{"formula": "cesium strontium titanium fluoride CsSrTiF6", "sg": "No. 74", "xc": "r²SCAN+U", "nearest neighbours (Ti–F) [Å]": 1.95, "nearest neighbours (Sr–F) [Å]": 2.36, "nearest neighbours (Cs–F) [Å]": 2.99}